DFT-r2SCAN predicts that Ag2ZnSn (P4/mmm) has a (ρλ)_max (worst transport axis) of 10.0 ×10⁻¹⁶ Ω m². r2SCAN+rVV10 with HSE06 band edges gives Nb on Th's site in ThNBr (P4/nmm) (in the growth that favours it most) a formation energy at the VBM for charge state +1 of -0.31 eV, a formation energy at the VBM for charge state 0 of 1.52 eV, a formation energy at the VBM for charge state -1 of 4.86 eV, a formation energy at the VBM for charge state -2 of 8.65 eV and a formation energy at the VBM for charge state -3 of 12.91 eV.